Calculated properties

compound  symmetry  case  method  remark  result
KNaP2  P212121  -  r2SCAN  -  density 2.04 g/cm³; energy above competing phases 14 meV/atom; cohesive energy 2.70 eV/atom
C$_{6}$H$_{24}$B$_{2}$CrN$_{2}$  #15  -  r2SCAN+rVV10 shifted to the HSE06 gap  -  refractive index at 589 nm (at 38° from c) 1.59; refractive index at 589 nm (along b) 1.61; refractive index at 589 nm (at 12° from a) 1.61
LaCuO$_{2}$  #194  +0.5% biaxial strain in the (0001) plane  HSE06+BSE  doubtful  binding energy of the lowest direct exciton 0.735 eV; energy of the lowest bright exciton 3.346 eV; refractive index at 589 nm with excitons 2.284
Ba$_{2}$RhSn$_{6}$  #164  -  r2SCAN  -  reflectance (450 nm) 53 %; reflectance (550 nm) 58 %; reflectance (633 nm) 57 %; reflectance (650 nm) 57 %
Cd$_{2}$Zn$_{3}$Se$_{3}$Te$_{2}$  #8  -  PET-OMAD-S+D3(BJ) (machine-learned potential)  -  shear modulus (Hill average) 20.07 GPa; Young's modulus (Hill average) 53.87 GPa; Poisson's ratio (Hill average) 0.342; longitudinal speed of sound in a polycrystal 3.772 km/s; transverse speed of sound in a polycrystal 1.849 km/s; elastic Debye temperature 209.2 K
Ag2NiGaF8  P2/m  -  r2SCAN+U  -  bulk over shear modulus 3.03; longitudinal sound speed 3.49 km/s; transverse sound speed 1.67 km/s; mean sound speed 1.88 km/s; Debye temperature 236 K; minimum lattice thermal conductivity 0.67 W/(m K)
Rh$_{4}$PdPt$_{4}$  #139  -  r2SCAN  -  states at the Fermi level per eV per atom of its element (Rh 4d) 1.60; states at the Fermi level per eV per atom of its element (Pd 4d) 0.86; states at the Fermi level per eV per atom of its element (Pt 5d) 1.05
(001) α-YSF surface  -  terminated by S over Y  r2SCAN  -  tensile surface stress averaged over directions 3.3 N/m
Ag5CuS3  C2/m  -  r2SCAN  -  density 6.48 g/cm³
Ti$_{4}$Au$_{2}$In$_{5}$  #10  -  r2SCAN  -  sizes of spin moments (with spin-orbit coupling, Ti) 0.78 μB
Tb$_{2}$SiCl$_{2}$  #164  Fe incorporated on the Tb sublattice, in the growth that favours it most  r2SCAN+rVV10 with HSE06 band edges  -  formation energy with Fermi level in mid gap 3.25 eV
AgAlCl4  I-4  -  at 0 K, r2SCAN+rVV10  -  largest clamped Pockels coefficient r 4.12 pm/V; largest clamped n³r 19.2 pm/V; clamped n³r over the permittivity along the field in the best direction 4.144 pm/V